Calculated properties

Q: What does r2SCAN+rVV10 give for orthorhombic Ca5Bi2Sb2 (space group Cmce, orthorhombic)?
A: The mean atoms-in-molecules (AIM) charge on Ca is 1.38 e, the mean atoms-in-molecules (AIM) charge on Bi is -1.96 e and the mean atoms-in-molecules (AIM) charge on Sb is -1.49 e.

Task: estimate the r2SCAN+rVV10 result for triclinic Sn3Bi3Sb (space group P-1, triclinic).
Answer: mean atoms-in-molecules (AIM) charge on Sn 0.11 e, mean atoms-in-molecules (AIM) charge on Bi -0.03 e and mean atoms-in-molecules (AIM) charge on Sb -0.25 e

Q: What does r2SCAN give for tetragonal ScZrAsP (space group P4/mmm, tetragonal)?
A: The mean atoms-in-molecules (AIM) charge on Sc is 1.64 e, the mean atoms-in-molecules (AIM) charge on Zr is 1.79 e, the mean atoms-in-molecules (AIM) charge on As is -1.68 e and the mean atoms-in-molecules (AIM) charge on P is -1.75 e.

Task: estimate the r2SCAN result for tetragonal SrLaSn2 (space group P4/mmm, tetragonal).
Answer: mean atoms-in-molecules (AIM) charge on Sr 1.29 e, mean atoms-in-molecules (AIM) charge on La 1.25 e and mean atoms-in-molecules (AIM) charge on Sn -1.27 e